| Formula | Symmetry | System | Theory | Result |
|---|---|---|---|---|
| tetragonal YNiSiN | P4/nmm, tetragonal | (100) face, 5.4 Å thick | HSE06 | calculated band gap 0.0 eV |
| tetragonal WBO4 | I41/amd, tetragonal | - | r2SCAN+U | density 8.05 g/cm³; energy above competing phases 27 meV/atom |
| CuZrS3 | P21/m | - | r2SCAN | mean Bader basin volume (Cu) 11.7 Å³; mean Bader basin volume (Zr) 12.3 Å³; mean Bader basin volume (S) 21.3 Å³ |
| tetragonal AgBe2AlS4 | I-4, tetragonal | phosphorus dopant on a sulfur site (P_S) | r2SCAN, against HSE06's band edges | defect's acceptor level, above the valence-band top 1.61 eV; defect's deepest level, from the nearer band edge 1.61 eV; peak energy of the acceptor's emission 1.89 eV; defect's classical barrier to capture 3.00 eV |